Calculated properties

When KGdO2 [P63/mmc, No. 194] is calculated with HSE06, the calculated E_gap is 5.41 eV.

We ran r2SCAN on Y5In2O2 [Imma] and found that its calculated E_gap is 0.00 eV.

When the (100) facet of In6PSb5 [C2, No. 5] (20.4 Å slab) is calculated with HSE06, the calculated E_gap is 0.81 eV.

We ran HSE06 on LiAc3Co2O9 [P-3m1, No. 164] and found that its calculated E_gap is 2.26 eV.

When Mg3NbAu4 [P4/mmm] (+2% biaxial strain in the (001) plane, other dimensions held) is calculated with HISS+SOC, the calculated E_gap is 0.00 eV.

We ran r2SCANh on Rb4Hf4Ge3O16 [Pc, No. 7] and found that its calculated E_gap is 4.81 eV.

We ran r2SCAN on CrCo3 [Pmmn, No. 59] and found that its calculated E_gap is 0.00 eV.

We ran HSE06 on BiTa7O19 [P6322, No. 182] and found that its calculated E_gap is 4.35 eV.

We ran r2SCAN on Y4GaGe3 [Pmm2, No. 25] and found that its calculated E_gap is 0.00 eV.

When LiU3O8 [Amm2] is calculated with HSE06, the calculated E_gap is 3.45 eV.

When HgZn3Se2Te2 [P3m1, No. 156] (uniaxial strain ε = +1.5% along [11-20]) is calculated with TPSSh, the calculated E_gap is 0.41 eV.

We ran WC on Ti3Pd5 [P4/mmm, No. 123] (uniaxial strain ε = +1.2% along [100]) and found that its calculated E_gap is 0.00 eV.

We ran HSE06 on La2YBiTe2 [Imm2, No. 44] (uniaxial strain ε = -2.4% along [001]) and found that its calculated E_gap is 0.00 eV.

When Cs2GaAlTe4 [I-42m, No. 121] is calculated with HSE06, the calculated E_gap is 2.09 eV.

When Ba2TlO3F [P4/nmm, No. 129] (with the lattice vectors of Ba2InO3F) is calculated with r2SCAN, the calculated E_gap is 0.67 eV.

We ran GW (G0W0@PBE) on TiTaMnNi [F-43m, No. 216] ((001)-plane biaxial strain: +1%) and found that its calculated E_gap is 0.00 eV.